According to GGA-PBEsol, SnPI (Cm) has a conventional cell volume of 726.9 Å³ and a number of atoms in the cell of 24.
At the r2SCANh level, Ti<sub>7</sub>ScLu<sub>15</sub>GeO<sub>40</sub> (#1) shows a conventional cell volume (Z = 1) of 881.9 Å³.
At the r²SCAN level, In<sub>3</sub>P<sub>2</sub>As (#164) shows a conventional cell volume (Z = 1) of 128.8 Å³ and a volume per atom of 21.47 Å³.
According to r²SCAN, Ti4GaGe (P-6m2) has a conventional cell volume (6 atoms) of 94.68 Å³ and a volume per atom of 15.78 Å³.
According to r2SCAN+rVV10, Tb<sub>4</sub>TeSe<sub>3</sub> (#194) has a conventional cell volume of 398.9 Å³ and a number of formula units Z of 2.
At the r²SCAN level, Zn<sub>2</sub>Cu<sub>9</sub>Ge (#123) shows a conventional cell volume of 144.6 Å³ and a number of formula units Z of 1.
According to rigid-ion Morse (force field), TiGe<sub>3</sub>O<sub>8</sub> (#156) has a conventional cell volume of 256.7 Å³, a number of atoms in the cell of 12 and a volume per atom of 21.39 Å³.
According to SevenNet-0 (machine-learned potential), Zn<sub>5</sub>CdS<sub>4</sub>Te<sub>2</sub> (#156) has a conventional cell volume of 290.0 Å³, a number of atoms in the cell of 12 and a volume per atom of 24.17 Å³.